Computed values

| Formula | Symmetry | Method | Result |
|---|---|---|---|
| Ti7Mn8ZnH2 | Cmmm | DFT (r2SCAN) | maximum local magnetic moment 3.13 Bohr magnetons; Js 0.66 T; absolute value of the spin polarization at EF 46 % |
| MnIr2 | Cmcm | DFT (r2SCAN) | maximum local magnetic moment 3.34 Bohr magnetons; Js 0.00 T; absolute value of the spin polarization at EF 0.00 %; energy change from FM to the most stable non-FM ordering -221 meV per magnetic atom |